Computed values

Q: What does DFT-r2SCAN give for tetragonal Zr₂Co₂PbTe (I4̄2d, no. 122)?
A: The unit cell volume (24 atoms) is 456.5 Å³ and the volume per atom is 19.02 Å³.

Task: estimate the DFT (LDA) result for Sr2AlNbO6 (Fm-3m).
Answer: unit cell volume 454.7 Å³ and number of atoms in the cell 40

Task: estimate the DFT-r2SCAN result for tetragonal Al₂CrS₄ (I4̄, no. 82).
Answer: unit cell volume 306.5 Å³, number of atoms in the cell 14 and volume per atom 21.89 Å³

Q: What does r2SCAN+rVV10 give for AuGeAs (C2)?
A: The unit cell volume is 255.7 Å³ and the number of formula units Z is 4.

Task: estimate the DFT-r2SCAN result for Sr5Ca4C9S3 (P21).
Answer: unit cell volume 811.9 Å³, number of formula units Z 2 and volume per atom 19.33 Å³

Task: estimate the DFT-PBEsol result for trigonal Mg₃Cd₃S₅Se (P3m1, no. 156).
Answer: unit cell volume (12 atoms) 290.2 Å³

Q: What does PBE+D3(BJ) give for TlGaS2 (P-6m2)?
A: The unit cell volume is 195.3 Å³ and the number of formula units Z is 2.

Task: estimate the PET-OMat-S (machine-learned potential) result for monoclinic sodium azide.
Answer: unit cell volume 120.9 Å³ and number of formula units Z 2